Crystal  Space group  System  Theory  Remark  Result  measured
Im-3m Cr(100) on I-42d CuInTe2(001)  -  -  r²SCAN+rVV10 with HSE06 band edges  this method failed a lab check: a barrier's change between two metals on one substrate  Ec − EF at the interface 0.65 eV; EF − Ev at the interface 0.18 eV  -
c-BAs  -  -  HSE06 with spin–orbit coupling  -  intrinsic Seebeck coefficient at 900 K -89 μV K⁻¹  -
Ca6MoO8  Fm-3m, no. 225  -  r²SCAN+U  -  B0 111 GPa  -
V3W3Al2  R32  -  r²SCAN  -  electric field gradient Vzz at Al 0.31 ×10²¹ V/m²; EFG asymmetry parameter η at the Al site 0.00; magnitude of the Al quadrupole coupling constant 1.09 MHz; highest NQR transition frequency for Al 0.328 MHz  -
Y4RhPt3  Pmm2, no. 25  -  r²SCAN  -  interband imaginary permittivity ε″ at 3 eV 13; interband imaginary permittivity ε″ at 5 eV 7.0  -
MnRh3Zn2  Cmmm, no. 65  -  r²SCAN  -  product of resistivity and electron mean free path along the least favourable axis 21.5 ×10⁻¹⁶ Ω m²  -
sillimanite (Al2SiO5)  -  N(O), crystallographic site 8d, x/a = 0.22, y/b = 0.01, z/c = 0.87  r²SCAN with HSE06 band edges  further charges may be stable  E(0/-) - E_VBM 3.08 eV; E_CBM - E(0/-) 3.99 eV  -
Cs2PdClBr3  Amm2  -  vdW-DF3-opt1  doubtful  effective mass of electrons 0.91 mₑ  -
GaAl3PNAs2  Cm  -  HSE06  -  atomic volume 19 A^3/atom  -
RbLiPtBr6  P312, no. 149  -  r²SCAN+rVV10  -  convex hull distance ΔE_hull 83 meV atom⁻¹; E_coh 2.95 eV atom⁻¹; D_calc 4.36 g/cm3; SOC-corrected formation energy -1.002 eV atom⁻¹  -
MgSe  P42/mnm, no. 136  -  r²SCAN  -  average high-frequency dielectric constant 4.071; n∞ (orientational average) 2.018; double refraction (ne − no) -0.003  MgSe (rock salt, Fm-3m): refractive index = 2.44 (at 589 nm); MgSe (rock-salt, Fm-3m): electronic permittivity = 5.95
AgAs2Br  P3m1, no. 156  -  r²SCAN+rVV10 shifted to the HSE06 gap  -  RI at 589 nm (polarization ⊥ c) 3.80; c-axis refractive index at 589 nm 3.31  -